Computed values

[DFT-PBEsol] CaAl2B2O7 in R32: long-wavelength refractive index (mean over directions) = 1.589, birefringence (extraordinary less ordinary index) = -0.078